Computed values

Q: What does r²SCAN+rVV10 give for melt-quenched amorphous Si0.7Al0.16Zr0.14ON0.613 (remark: a learned potential made the glass)?
A: The phonon contribution to the entropy at 300 K is 1.58 k_B per atom and the ZPE is 99.9 meV atom⁻¹.